| Compound | Theory | Remark | Valence band offset of the film with respect to the substrate [eV] | Conduction band offset of the film with respect to the substrate [eV] | experimental value |
|---|---|---|---|---|---|
| Pna21 BeSiN2(010) on Fm-3m Na2Te(110) | r2SCAN+rVV10 with HSE06 band edges | - | -1.55 | 2.23 | - |
| I-4 InPS4(100) on P63mc InN(11-20) | r2SCAN+rVV10 with HSE06 band edges | - | -0.18 | 2.60 | - |
| Sb$_{2}$S$_{3}$(100)/FeS$_{2}$(100) heterointerface | r2SCAN+rVV10 with HSE06 band edges | - | 0.467 | 0.0132 | - |
| K$_{3}$As(0001)/B$_{4}$C(010) heterointerface | r2SCAN+rVV10 with HSE06 band edges | - | 0.35 | -2.70 | - |
| F-43m NbRuSb(110) on Fd-3m Si(110) | r2SCAN+rVV10 with HSE06 band edges | - | -0.337 | -0.460 | - |
| InGaP$_{2}$(112) [zincblende (110)]/Ga$_{2}$AsP(112) [zincblende (110)] heterointerface, fit 2 | HSE06 | not checked against measurements | -0.15 | -0.12 | - |
| LiI(100)/ZrCoBi(100) heterointerface, fit 3 | r2SCAN+rVV10 with HSE06 band edges | - | -2.69 | 0.977 | - |
| InSe(0001) [P$\bar{6}$m2]/K$_{2}$PdCl$_{6}$(111) heterointerface | r2SCAN+rVV10 with HSE06 band edges | - | 1.89 | 0.86 | - |
| MgO(100)/CuAlTe$_{2}$(001) heterointerface | r2SCAN+rVV10 with HSE06 band edges | - | -0.663 | 3.92 | - |
| Pnma Na2S5(110) on P63/mmc LaSeF(10-12) | r2SCAN+rVV10 with HSE06 band edges | - | -0.19 | 0.14 | - |
| PbS(100)/NaBr(100) heterointerface | r2SCAN+rVV10 with HSE06 band edges | - | 2.74 | -2.16 | - |
| SrTa$_{2}$O$_{6}$(100)/ZrSe$_{3}$(001) heterointerface | r2SCAN+rVV10 with HSE06 band edges | - | -1.80 | 2.05 | - |
| Cmcm La3TaO7(100) on I4/mmm BaO2(001) | r2SCAN+rVV10 with HSE06 band edges | - | 0.23 | 1.30 | - |
| P-4m2 AlInP2(100) [zincblende (110)] on I-42d ZnSnP2(110) | r2SCAN+rVV10 with dielectric-dependent hybrid r2SCAN band edges | not checked against measurements | -0.37 | 0.23 | - |
| Rb$_{3}$AuO(110)/CuGaS$_{2}$(110) heterointerface | r2SCAN+rVV10 with HSE06 band edges | - | 1.46 | 0.248 | - |
| RbBr(110)/InP(110) heterointerface | r2SCAN+rVV10 with HSE06 band edges | - | -2.26 | 1.72 | - |
| PbSe(111)/Bi$_{2}$O$_{2}$Se(103) heterointerface | r2SCAN+rVV10 with HSE06 band edges | - | 1.64 | 1.01 | - |
| MgGeO$_{3}$(11$\bar{1}$)/TeO$_{2}$(110) heterointerface | r2SCAN+rVV10 with HSE06 band edges | - | -0.63 | -0.16 | - |
| C2/c GdNbO4(110) on Fm-3m SrTe(100) | r2SCAN+rVV10 with HSE06 band edges | 4f levels left out | -2.68 | 0.31 | - |
| P63mc CdS(0001)A on I222 Ag2BaSnSe4(010) | r2SCAN+rVV10 with HSE06 band edges | - | -1.95 | -0.628 | - |
| Sr$_{2}$ZnN$_{2}$(110)/ZnO(10$\bar{1}$0) heterointerface, fit 2 | r2SCAN+rVV10 with HSE06 band edges | - | 1.06 | 0.164 | - |
| ZnTe(110)/SrBi$_{2}$O$_{4}$(100) heterointerface, fit 2 | r2SCAN+rVV10 with HSE06 band edges | - | 1.25 | -0.249 | - |
| Na$_{2}$O(111)/SnO$_{2}$(110) heterointerface, fit 4 | r2SCAN+rVV10 with HSE06 band edges | - | 2.62 | 3.36 | - |
| SiGe(110)/CuInSe$_{2}$(110) heterointerface | r2SCAN+rVV10 with HSE06 band edges | not checked against measurements | 0.41 | 0.68 | - |
| F-43m GaAs(110) on Fd-3m Ge(110), fit 2 | r2SCAN+rVV10 with dielectric-dependent hybrid r2SCAN band edges | this method missed its lab check | -0.65 | 0.09 | the interface of Ge with GaAs: valence band offset = 0.55 eV (in size, average of other experimental values), conduction band offset = 0.27 eV (GaAs's edge is the higher) |
| PtS$_{2}$(0001)/CaSO$_{4}$(100) heterointerface | r2SCAN+rVV10 with HSE06 band edges | - | 2.92 | -4.10 | - |
| Fdd2 Au2O3(010) on C2221 BaNb2O6(010) | r2SCAN+rVV10 with HSE06 band edges | - | 1.68 | -0.166 | - |
| ZnSiAs$_{2}$(110)/GaP(110) heterointerface | r2SCAN+rVV10 | not checked against measurements | 0.35 | -0.10 | - |
| R-3m SrNiF6(11-20) on C2/m Ga2O3(100) | r2SCAN+rVV10 with HSE06 band edges | - | -2.34 | -2.67 | - |
| Nb$_{2}$O$_{5}$(100)/Sr$_{2}$Sn(100) heterointerface | r2SCAN+rVV10 with HSE06 band edges | - | -4.01 | -0.43 | - |
| cubic ZnS(111)A/CaCrO$_{4}$(100) heterointerface | r2SCAN+rVV10 with HSE06 band edges | - | 2.45 | 2.30 | - |
| Na$_{2}$PtO$_{2}$(001)/MgWO$_{4}$(010) heterointerface | r2SCAN+rVV10 with HSE06 band edges | - | 2.44 | 0.82 | - |